Simulation summary

With DFT-r2SCAN, we obtain for TiTaMnRh [No. 99] an optical reflectivity R at 450 nm of 56 %, an optical reflectivity R at 550 nm of 52 %, an optical reflectivity R at 633 nm of 51 % and an optical reflectivity R at 650 nm of 51 %.